Computed values

1. Hg2TcBr8 [C2/m]: r²SCAN+rVV10 EFG Vzz (Tc) 2.17 ×10²¹ V/m², quadrupole asymmetry parameter for technetium 0.09, Tc NQCC (absolute value) 6.77 MHz, highest nuclear quadrupole resonance frequency of technetium 1.13 MHz